First-principles data

compound	symmetry	method	energy above hull [meV/atom]	cohesive energy [eV/atom]	density [g/cm³]
NaLi3TiS4	P-43m	r2SCAN meta-GGA	23	3.98	1.77